[r2SCAN] Ga3Co2Gd (P6/mmm, hexagonal): volume of the unit cell (18 atoms) = 279.9 Å³
[PET-MAD-S 1.6+D3(BJ) (machine-learned potential)] InSc2YN4 (Cmme, orthorhombic): unit cell volume = 396.5 Å³, number of formula units Z = 4
[revPBE] ordoñezite (zinc antimonate): unit-cell volume = 217.1 Å³, number of formula units Z = 2
[PET-OMat-S (machine-learned potential)] ZnNiC6N6 (Fm-3m, cubic): volume of the unit cell (56 atoms) = 1123 Å³
[HSE06] Hg2Cd5MgSe8 (Cm, monoclinic): unit cell volume = 920.7 Å³, number of formula units Z = 2
[r2SCAN] BeWB2 (Cmcm, orthorhombic): cell volume V = 135.5 Å³, number of atoms in the cell = 16
[MS-B86bl] KRbS (P4_2/mmc, tetragonal): volume of the conventional unit cell = 235.3 Å³, number of atoms in the cell = 6
[LDA] Y3LaBa3O9 (R3, rhombohedral): conventional cell volume (hexagonal axes) = 811.8 Å³, number of atoms in the cell = 48, volume per atom = 16.91 Å³
[PBEsol] MoTaTi4Zr2Ge4 (I4mm, tetragonal): cell volume (24 atoms) = 394.9 Å³, volume per atom = 16.45 Å³
[r2SCAN] FeLiS2 (Cm, monoclinic): unit cell volume (24 atoms) = 478.8 Å³
[r²SCAN+D3(BJ)-ATM] Ga2Ti5ZrO2 (Amm2, orthorhombic): volume of the conventional unit cell = 277.4 Å³, number of formula units Z = 2
[r²SCANh] Cu2ZnSiS4 (Pmn21): conventional cell volume (16 atoms) = 287.5 Å³
[PET-OMat-S (machine-learned potential)] CoFe8Pt3 (P2/m): conventional cell volume (12 atoms) = 155.0 Å³
[MACE-MPA-0 (machine-learned potential)] LuYCe2O6 (Pm, monoclinic): unit cell volume (Z = 1) = 144.1 Å³, volume per atom = 14.41 Å³
[r2SCAN] LiPt2 (Fd-3m): cell volume V (24 atoms) = 401.5 Å³
[HSEsol] Ga2Cu2Li4Cs4Se5S3 (C2, monoclinic): cell volume = 1936 Å³, number of atoms in the cell = 80